{"compound": "C18H22N4O8", "space_group": "P-1", "method": "r2SCAN+rVV10", "incompressibility [GPa]": 18}
{"compound": "C₂₈H₃₂O₄S₂", "space_group": "P1̄", "method": "r2SCAN+rVV10", "shear modulus [GPa]": 5.6, "modulus of elasticity [GPa]": 14.5, "Poisson's ratio ν": 0.29, "ρ_calc [g/cm^3]": 1.39, "bulk modulus B [GPa]": 10.5, "universal anisotropy index A^U": 4.8}
{"compound": "C₁₄H₁₃NO₂", "space_group": "P1̄", "method": "HSE06 hybrid DFT", "calculated minimum direct band gap [eV]": 3.06, "calculated band gap with SOC [eV]": 3.04}
{"compound": "Mg₂AgGaAl", "space_group": "P2₁/m", "method": "r2SCAN meta-GGA", "real relative permittivity (n² − k²) at 633 nm": 0.47, "imaginary part of the dielectric function at 633 nm": 42}
{"compound": "RbCl₃", "space_group": "Pnma", "method": "r2SCAN+rVV10", "effective mass of electrons along the crystallographic a axis [m₀]": 8.4, "electron effective mass along c [m₀]": 12, "m_e*[010] [m₀]": 38}
{"compound": "GdVO4", "space_group": "I41/a", "system": "(110) surface, ending in half a plane of O over half a plane of O and GdV, from the bulk band edges", "method": "r2SCAN meta-GGA", "surface ionisation energy [eV]": 7.63}
{"compound": "BaCaIrAgN", "space_group": "Imma", "method": "MACE-MPA-0 (machine-learned potential)", "E_form [eV atom⁻¹]": -0.42}
{"compound": "TiTa3Nb2", "space_group": "Cmmm", "method": "r2SCAN meta-GGA", "electronic density of states at the Fermi level N(E_F) [per eV per atom]": 1.33}
{"compound": "CaRhPd₂B", "space_group": "P4/mmm", "method": "r2SCAN meta-GGA", "Ca-site V_zz [×10²¹ V/m²]": 0.92, "Ca quadrupolar asymmetry parameter η_Q": 0.00, "Ca quadrupolar coupling magnitude [MHz]": 0.904, "highest nuclear quadrupole resonance frequency of calcium [MHz]": 0.194, "Rh-site V_zz [×10²¹ V/m²]": -1.10, "Rh quadrupolar asymmetry parameter η_Q": 0.00}
{"compound": "Pb₂CdI₆", "space_group": "P3̄1m", "method": "DFT-LDA", "calculated electronic band gap [eV]": 2.03}
{"compound": "PtSi₃As₂", "space_group": "P1", "method": "HSE06 + spin-orbit coupling", "intrinsic Seebeck coefficient at 600 K [uV/K]": -200, "intrinsic Seebeck coefficient at 900 K [uV/K]": -173}
{"compound": "CaRh₂Ga₃", "space_group": "Cmcm", "method": "r2SCAN meta-GGA", "average atomic basin volume of calcium from Bader analysis [Å^3]": 14.7, "average atomic basin volume of rhodium from Bader analysis [Å^3]": 20.7, "average atomic basin volume of gallium from Bader analysis [Å^3]": 16.9}
{"compound": "Ba₂Au₂Sn", "space_group": "Immm", "system": "-3% biaxial strain parallel to (100)", "method": "LDA (VWN)", "electronic DOS in a window of about ±0.2 eV centered on the Fermi energy [states/eV per atom]": 0.398}
{"compound": "barium vanadium sulfide (110)", "space_group": "Cmc2₁", "system": "23.0 Å slab", "method": "HISS", "remark": "doubtful", "conduction band minimum below the vacuum level [eV]": 4.07}
{"compound": "Sr₂TaN₃", "space_group": "C2/c", "system": "Srᵢ center", "method": "r2SCAN with HSE06 band edges", "remark": "further charges may be stable", "(2+/+) charge transition level above the VBM [eV]": 2.39, "(2+/+) charge transition level below the CBM [eV]": 1.12, "(+/0) charge transition level above the VBM [eV]": 2.72, "(+/0) charge transition level below the CBM [eV]": 0.79}
{"compound": "Tl₂MgBrCl₃", "space_group": "Immm", "method": "HSE06 hybrid DFT", "calculated electronic band gap [eV]": 4.34}
{"compound": "BaSr₂CaSe₄", "space_group": "P2/m", "system": "for T = 300 K", "method": "r2SCAN+rVV10", "median mean free path of heat-carrying phonons [nm]": 31, "v_median of heat-carrying phonons [km s⁻¹]": 2.1, "median τ of heat-carrying phonons [ps]": 15}
{"compound": "TaIr₃Al₂", "space_group": "P4/mmm", "system": "In_Al center, 1-in-8 replacement", "method": "r2SCAN-L", "electronic DOS in a window of about ±0.4 eV centered on the Fermi energy [states/eV per atom]": 0.313}
{"compound": "InGaP₂ (100) [zincblende (110)]/AgAlS₂ (101)", "method": "r2SCAN+rVV10 with HSE06 band edges", "valence-band offset (InGaP₂ minus AgAlS₂) [eV]": 0.96, "conduction-band offset (InGaP₂ minus AgAlS₂) [eV]": -0.45}
{"compound": "ordered Sr₀.₅Ca₀.₅I₂", "space_group": "P2/m", "method": "HSE06+D3", "calculated electronic band gap [eV]": 4.69}
{"compound": "C₁₂H₁₄MnN₄O₁₄", "space_group": "P1̄", "method": "r2SCAN + spin-orbit coupling", "MAE density [MJ/m³]": 0.026, "E_MCA [meV per magnetic atom]": 0.067, "net spin magnetization [T]": 0.14}
{"compound": "D019 Fe₃Sn", "space_group": "P6₃/mmc", "method": "r2SCAN meta-GGA", "ε_2^inter(3 eV)": 12, "ε_2^inter(5 eV)": 7.2}
{"compound": "Mn2NiSi", "space_group": "F-43m", "method": "r2SCAN meta-GGA", "ε_2^inter(3 eV)": 15, "ε_2^inter(5 eV)": 11}
{"compound": "chalcopyrite MgSnP₂", "method": "HSE06 hybrid DFT", "calculated minimum direct band gap [eV]": 2.13, "calculated band gap with SOC [eV]": 2.11, "ρ_calc [g/cm^3]": 3.41, "decomposition energy (negative if stable) [meV per atom]": -3}